With WC, we obtain for the (010) surface of Mg4La2PtPd (Amm2) (6.4 Å film) (remark: doubtful: it includes the strain energy of another functional's geometry) a surface formation energy of 1.17 J/m2.
With r2SCAN+rVV10, we obtain for the (01-1) surface of K5In(CN2)3 (P1) a surface formation energy of 0.38 J/m2.